First-principles data

1. NiAuBi3 in P21/m: r2SCAN+rVV10 energy above hull (E_hull) 14 meV per atom, crystal binding energy relative to isolated atoms 3.26 eV atom⁻¹, total density of states (TDOS) at EF 0.42 per eV per atom, bare linear specific-heat coefficient γb 5.00 mJ/(mol K²), mass density 12.01 g/cm³, formation energy with SOC 0.063 eV atom⁻¹
2. Cr1 Pd15 Sn4 in P4/mmm: DFT (r2SCAN) energy above hull (E_hull) 12 meV per atom, crystal binding energy relative to isolated atoms 4.32 eV atom⁻¹, total density of states (TDOS) at EF 0.44 per eV per atom, bare linear specific-heat coefficient γb 20.6 mJ/(mol K²), mass density 11.17 g/cm³, formation energy with SOC -0.415 eV atom⁻¹